DFT results

crystal, space group, functional, result
CuIn2PS2, I-4m2, PBEsol, unit cell volume (Z = 2) 267.3 Å³
TaCuAl4, P4/mmm, LDA, volume of the conventional unit cell 103.3 Å³; number of formula units Z 1
CsSnN, F-43m, vdW-DF3-opt2, cell volume V 1342 Å³; number of formula units Z 16; volume per atom 27.95 Å³
NdBi2O4I, P4/mmm, SevenNet-0 (machine-learned potential), unit cell volume (8 atoms) 158.1 Å³
TaV4Ga3, Immm, r²SCAN, unit cell volume 229.6 Å³; number of atoms in the cell 16; volume per atom 14.35 Å³
MgYScCo2, I-4m2, PBEsol, unit cell volume (Z = 2) 179.1 Å³; volume per atom 17.91 Å³
RuPtAgAl, F-43m, MACE-MPA-0 (machine-learned potential), unit cell volume (Z = 4) 244.1 Å³
Al2B2N3Sb, R3m, PBE+D3(BJ), "cell volume V (hexagonal axes, 24 atoms) 265.2 Å³; volume per atom 11.05 Å³"